Computed values

* crystalline MoPt on amorphous Al2O3 with 7 O/nm² between them: r2SCAN with HSE06 band edges (remark: a learned potential made the glass; doubtful) barrier height Φ_Bp 2.657 eV
* amorphous Ta0.9Zr0.1O2.45 on 4H-SiC: r2SCAN with hybrid band edges (remark: a learned potential made the glass) hole injection barrier 2.30 eV